Computed values

With MACE-MPA-0+D3(BJ) (machine-learned potential), we obtain for BaAl2HfO6 (space group #155) a unit cell volume (hexagonal axes, 30 atoms) of 330.2 Å³. With PET-OMat-S (machine-learned potential), we obtain for MgHfIrAl (space group #216) a conventional cell volume (16 atoms) of 264.9 Å³ and a volume per atom of 16.55 Å³.